{"compound": "γ′-trinickel aluminide", "space_group": "Pm-3m, No. 221", "method": "PET-OMat (a learned potential that was trained on PBE), at its own relaxed structure and not DFT's", "cell volume (4 atoms) [Å³]": 44.92}
{"compound": "cubic TiAgCuGa", "space_group": "F-43m, No. 216", "method": "DFT (PBEsol)", "cell volume [Å³]": 233.9, "number of atoms in the cell": 16}
{"compound": "LiPb2GaCl6", "space_group": "R3", "method": "r2SCAN+rVV10", "cell volume (hexagonal axes, 30 atoms) [Å³]": 832.8}
{"compound": "tetragonal BaMg2Au2", "space_group": "I4/mmm, No. 139", "method": "DFT-LDA", "cell volume (10 atoms) [Å³]": 236.8}
{"compound": "Ni3SO6", "space_group": "R3", "method": "DFT (PBEsol)", "cell volume (hexagonal axes) [Å³]": 271.4, "number of atoms in the cell": 30}
{"compound": "Ti3WC3N", "space_group": "Pm-3m", "method": "r2SCAN meta-GGA", "cell volume [Å³]": 79.68, "number of formula units Z": 1}
{"compound": "monoclinic Y2ScNbO7", "space_group": "Cm, No. 8", "method": "SevenNet-l3i5 (machine-learned potential)", "cell volume [Å³]": 358.1, "number of formula units Z": 2}
{"compound": "V12AlSn3", "space_group": "Pmmm", "method": "r2SCAN meta-GGA", "cell volume (Z = 1) [Å³]": 235.8}
{"compound": "cubic ScGa", "space_group": "Pm-3m, No. 221", "method": "PET-MAD-S 1.6 (machine-learned potential)", "cell volume (2 atoms) [Å³]": 37.30, "volume per atom [Å³]": 18.65}
{"compound": "MnCrP2", "space_group": "P-3m1", "method": "DFT (PBE)", "cell volume [Å³]": 49.66, "number of formula units Z": 1}
{"compound": "ZnV4O11", "space_group": "C2/m", "method": "r2SCAN meta-GGA", "cell volume (Z = 2) [Å³]": 417.6}
{"compound": "chalcopyrite CuInSe2", "space_group": "I-42d", "method": "DFT (PBEsol)", "cell volume (16 atoms) [Å³]": 386.2}
{"compound": "MgCd2ZnSe4", "space_group": "P1", "method": "DFT (PBEsol)", "cell volume (16 atoms) [Å³]": 418.8}
{"compound": "monoclinic TlGaSe2", "space_group": "C2/c", "method": "OFR2", "cell volume (Z = 16) [Å³]": 1766}
{"compound": "ottemannite tin sesquisulfide", "method": "r2SCAN+rVV10", "cell volume [Å³]": 475.0, "number of formula units Z": 4}
{"compound": "tetragonal KAlTe2", "space_group": "I4/mcm, No. 140", "method": "HSEsol", "cell volume [Å³]": 500.5, "number of atoms in the cell": 16}